First-principles data

crystal & space group & system & theory & remark & result \\
\hline
AuAsO$_4$ & C2/c & As 3d5/2 & HSE & - & VBM-referenced binding energy (BE) 41.69 eV \\
TiMn$_2$CoO$_6$ & R3 & absolute temperature 300 K & r2SCAN+U & - & κ$_{lat}$ 8.3 W/m·K; isotopically pure lattice thermal conductivity 8.3 W/m·K; phonon thermal conductivity for a grain size of 100 nm 5.3 W/m·K; lattice thermal diffusivity α$_L$ 2.7 mm²/s; constant-volume heat capacity 3.09 MJ/(m³ K); heat-capacity-weighted anharmonic linewidth-to-frequency ratio in percent 1.8 \\
Ta$_2$SrNa$_2$O$_7$ & I4/mmm & - & r²SCAN & - & E$_{hull}$ 16 meV/atom; cohesive energy 6.27 eV/atom; density 6.31 g cm⁻³; formation energy with SOC -2.952 eV/atom \\
ZnAgMg & Imma & - & r²SCAN & - & Zn-site V$_{zz}$ -4.43 ×10²¹ V/m²; Zn quadrupolar asymmetry parameter η$_Q$ 0.02; abs(C$_Q$) for Zn 13.1 MHz; highest ν$_{NQR}$(Zn) 3.92 MHz \\
Sc2TiN3 & Immm & on the lattice of Sc2ZrN3 & r²SCAN & without LO-TO splitting & top zone-centre optical mode 530 cm-1 \\
aluminum hafnium silicon zirconium oxynitride glass (Hf/(Al+Hf+Si+Zr) = 0.42, Si/(Al+Hf+Si+Zr) = 0.05, Zr/(Al+Hf+Si+Zr) = 0.05, N/(N+O) = 0.33) & - & - & r2SCAN+rVV10 & a learned potential made the glass & density 6.41 g cm⁻³ \\
SrCu5As2 & Immm & - & r²SCAN & - & ΔH$_f$ -0.28 eV/atom \\
MgAlO(PO4) & P21/c & (100) surface, ending in Mg over O, from the bulk band edges & r²SCAN & - & valence band maximum below the vacuum level 8.75 eV \\
GeW$_2$S$_6$ & Pm & - & r2SCAN+rVV10 & - & ΔH$_f$ -0.70 eV/atom \\
Bi2IrVTe6 & Pm & - & r2SCAN+rVV10 & - & highest magnetic moment on any atom 2.15 μB; magnetization 0.00 T; magnitude of the spin polarization at the Fermi level 0.00 %; energy of the lowest non-ferromagnetic order relative to the ferromagnetic state -23 meV per magnetic atom \\
SnPb5S2Se4 & C2/m & - & MS-PBEl & doubtful: it includes the strain energy of another functional's geometry & ΔH$_f$ -0.45 eV/atom \\
Fe$_5$Si(10-10) slab & P-3m1 & top layer 2 Fe, then FeSi & r²SCAN & - & E$_{vac}$ − E$_F$ 4.11 eV \\
W$_5$Li$_7$O$_{16}$ & P1 & - & r2SCAN+U & - & density 6.79 g cm⁻³; E$_{compound}$ − E$_{competing}$ phases 86 meV/atom \\
Pm-3m VRh3(110) on P-4m2 InGaSb2(100) [zincblende (110)] & - & - & r2SCAN+rVV10 & this method failed a lab check: work of separation & work of separation W$_{sep}$ 3.35 J m-2 \\
2H-WS$_2$ & - & Mg replacing W (MgW) & HSE & further charges may be stable & zero-phonon line for hole capture in charge state -2 1.01 eV; relaxation energy for hole capture in charge state -2 0.04 eV; luminescence band maximum for radiative capture of a hole by the defect with charge -2 0.97 eV; emission FWHM at 300 K for hole capture in charge state -2 0.11 eV \\
CuK$_5$P$_2$ & R-3m & - & r2SCAN+rVV10 & - & m$_e$* in the ab plane 0.30 m_0; c-axis electron effective mass 0.27 m_0 \\
Cu$_3$AsSeS$_3$ & Cm & - & r²SCAN & - & elastic constant C$_{11}$ 133 GPa; elastic constant C$_{12}$ 38.3 GPa; elastic constant C$_{13}$ 65.2 GPa; elastic constant C$_{22}$ 126 GPa; elastic constant C$_{23}$ 63.7 GPa; elastic constant C$_{33}$ 105 GPa \\
CrMo$_2$Ge & P4$_2$/mmc & - & r²SCAN & - & real relative permittivity (n² − k²) at 633 nm 2.5; imaginary part of the dielectric constant at a wavelength of 633 nm 33 \\
R-3m RbSmO$_2$(10-14)/F-43m BP(110) interface & - & - & r2SCAN+rVV10 & - & work of separation W$_{sep}$ 0.359 J m-2; d$_{min}$ (film–substrate) 3.01 Å; potential step due to the interface dipole -1.25 eV \\
GaMnLa$_3$S$_7$(10-10) slab & P6$_3$ & top layer S, then S and La, from the bulk band edges & HSE & - & valence band maximum below the vacuum level 6.27 eV \\
Ca2AgSn2 & C2/m & - & r²SCAN & - & absorption cross section per unit volume of a small sphere in water from 400 to 700 nm 14 μm²/μm³; absorption cross section per unit volume of a small sphere in water from 700 to 1350 nm 5.6 μm²/μm³ \\
anti-Th3P4-type Bi$_3$Tb$_4$(100) slab & - & top layer Bi, then 2 Tb and, on the other side, top layer 2 Tb, then 2 Bi & r2SCAN+rVV10 & - & mean E$_{surf}$ 1.02 J m-2; isotropic part of the mean tensile surface stress 0.6 N/m \\
Zr$_2$As$_3$Se & P4mm & - & r²SCAN & - & product of resistivity and electron mean free path along the least favourable axis 199 ×10⁻¹⁶ Ω m² \\
ScY$_3$S$_6$ & R-3 & - & r²SCAN & - & Y 4d PDOS per atom integrated over occupied states 1.7; Sc 3d PDOS per atom integrated over occupied states 1.6; S 3p PDOS per atom integrated over occupied states 4.8; occupied S 3p band center relative to the valence band maximum -1.75 eV \\
TlNaO$_2$ & R3m & - & r²SCAN & - & ΔH$_f$ -1.19 eV/atom \\
AgSr$_3$SbO$_6$ & R-3c & electrons in the conduction band & HSE06 + SOC & - & S (300 K, doping 1e+18 cm⁻³) -368 uV/K; S (300 K, doping 1e+19 cm⁻³) -181 uV/K; S (300 K, doping 1e+20 cm⁻³) -53 uV/K \\
SnSr$_2$Te$_4$ & Ama2 & - & r2SCAN+rVV10 shifted to the HSE06 gap & - & long-wavelength refractive index 2.74; high-frequency dielectric constant 7.49; n at 589 nm 3.29; long-wavelength birefringence 0.107; Δn at 589 nm 0.156; direct absorption edge (α = 1 μm⁻¹) 2.21 eV \\
InScCO & R-3m & - & PBEsol on HSE06 bands + SOC & - & directionally averaged electron mobility at 300 K 233.1 cm2/V·s; μ$_e$,ab (300 K) 161.8 cm2/V·s; c-axis electron mobility μ$_n$ (300 K) 375.7 cm2/V·s; 300 K hole mobility μ$_p$, avg. over crystal directions 150.2 cm2/V·s; hole mobility within the (001) plane at 300 K 224.8 cm2/V·s \\
Fe$_{14}$La$_2$B & P4$_2$/mnm & - & r²SCAN & - & ⟨V$_{Bader}$⟩(La) 21.1 Å^3; ⟨V$_{Bader}$⟩(Fe) 13.3 Å^3; ⟨V$_{Bader}$⟩(B) 10.6 Å^3 \\
Na3BiO4 & P2/c & (10-1) surface, atoms: as cut, against: water & band alignment in G0W0 (on r2SCAN's bands) & - & surface G0W0 ionization potential 6.89 eV; surface electron affinity χ at the G_0W_0 level 3.58 eV; G0W0 driving force for photocatalytic hydrogen evolution at pH 7 0.44 eV; OER overpotential χ(O₂) supplied by the G₀W₀ valence band edge at pH 7 1.63 eV; G0W0 limiting driving force for water splitting at pH 7 0.44 eV \\
Al$_2$B$_5$ & C2/m & - & linear response in r2SCAN & - & λ$_e$-ph 0.40 \\
ordered Mg$_{0.8}$Cd$_{0.2}$Te & P3m1 & - & r2SCAN and r2SCAN+rVV10 & - & highest LO frequency of the IR-active modes 289 cm-1 \\